With MS-PBEl, we obtain for rhombohedral Au$_{2}$PdSn$_{4}$ [R$\bar{3}$m] (remark: doubtful: it includes the strain energy of another functional's geometry) a formation energy of -0.31 eV/atom.

Calculations on L21 MnIr$_{2}$Si with OFR2 yield a formation energy of -0.39 eV/atom.

Calculations on tetragonal Dy$_{5}$Ru$_{2}$Bi [I4/mcm] with r²SCAN yield a formation energy of -0.56 eV/atom.

With r²SCAN, we obtain for TiV3N4 [Pm-3m] a formation energy of -1.43 eV/atom.

Calculations on orthorhombic La$_{5}$FeAu$_{2}$ [Pbam] with r²SCAN yield a formation energy of -0.39 eV/atom.

Calculations on triclinic Si$_{3}$GeN$_{4}$O$_{2}$ [P1] with DFT-LDA (remark: doubtful: it includes the strain energy of another functional's geometry) yield a formation energy of -1.58 eV/atom.

Calculations on tetragonal Zr$_{4}$NiSi [I422] with r2SCAN+rVV10 yield a formation energy of -0.54 eV/atom.

With r²SCAN, we obtain for orthorhombic Sr$_{2}$NbN$_{3}$ [Cmc2$_{1}$] a formation energy of -1.29 eV/atom.

Calculations on YSO [P1] with DFT-LDA (remark: doubtful: it includes the strain energy of another functional's geometry) yield a formation energy of -2.71 eV/atom.

With GGA-PBEsol, we obtain for Sc2Ir [I4/mcm] a formation energy of -0.76 eV/atom.

In the lab, Mg3P2 (cubic, Ia-3) shows a formation enthalpy of -466 kJ/mol. Calculations on tetragonal trimagnesium diphosphide [P4$_{2}$/nmc] with r2SCAN+rVV10 yield a formation energy of -0.79 eV/atom.

Calculations on orthorhombic SrNi$_{6}$Sn$_{6}$ [Immm] with r²SCAN yield a formation energy of -0.19 eV/atom.